Computed values

Crystal, Symmetry, Method, Remark, Magnetic moment per formula unit [μB]
SrBaRu2O6, I-42m, PBE, another spin order may be lower, 3.72
K2NiF5, P4/mmm, r²SCAN+U, -, 0.00
ZnNaP, "P4/nmm, No. 129", r²SCAN+rVV10, -, 0.00
Mo4IrSc3O16, "Immm, No. 71", r²SCAN+U, -, 0.00
RuSr2RbO5, "Immm, No. 71", r2SCAN, -, 0.00
Ni2InF8, C2/m, PBEsol+SOC, not the ground state, 3.15
tetradymite-type Sb2Te2Se, "R-3m, No. 166", r²SCAN+D4, -, 0.00
CoO, "Ama2, No. 40", r²SCAN+U, -, 0.00
Nb5O11, "P-4m2, No. 115", r2SCAN, -, 2.07
Zr3TeCl7, "P3m1, No. 156", r²SCAN+rVV10, -, 0.00
IrLaGe3, "I4mm, No. 107", r2SCAN, -, 0.00
RuTi2, "P-3m1, No. 164", SCAN, another spin order may be lower, 1.30
ThCr2Si2-type Co2BaAs2, -, PBE, other calculations of this phase find no net moment, 0.99
SnAlFe14, "Cmmm, No. 65", r2SCAN, another spin order may be lower, 36.61
FeLaSiH, "P4/nmm, No. 129", r2SCAN, -, 0.00
PtNi2F8, "C2/m, No. 12", HSE06, not the ground state, 4.00
Pt2Pd3Ge2V3, P3m1, optB86b-vdW, another spin order may be lower, 1.11
Ag7Cu8InAl16S32, Cm, r²SCANh, -, 0.00
Sr(HSO4)2·H2O, "C2, No. 5", r²SCAN+rVV10, -, 0.00
Cr3Se8, "R-3, No. 148", r2SCAN, -, 8.01
Al2VO4, Imma, HSE06, -, 0.00
Rh3Fe2Ge, "P-3m1, No. 164", PBEsol, another spin order may be lower, 7.53
NiAs-type IrTe, -, PBE, -, 0.00
Ag3Mg8Al3S14, P21, HSEsol, -, 0.00